Computed values

1. Ca₃Zn₂Sn₃ [Cmcm]: r2SCAN meta-GGA calculated band gap with spin-orbit coupling 0.00 eV